DFT results

HISS predicts that Ni₅S (nickel sulfide) (#12) has a calculated band gap Eg of 0.00 eV.